BaSrBiF (P4/nmm)
functional: DFT-HSE06
calculated VBM–CBM gap: 1.29 eV

LiAuMoO4 (I-4)
functional: PBEsol+U
calculated VBM–CBM gap: 1.43 eV